DFT results

According to hybrid DFT (HSE06), a neutral missing platinum atom (v_{Pt}) (next to 5 Pt, 4 Sc and 3 Si) in Sc3Pt7Si4 in P-1 (28-atom cell) has a density of states within about 0.4 eV of the Fermi level of 0.322 states/eV per atom. According to hybrid DFT (HSE06), NaIrPb2O6 in R3 has a density of states within about 0.4 eV of the Fermi level of 0.317 states/eV per atom.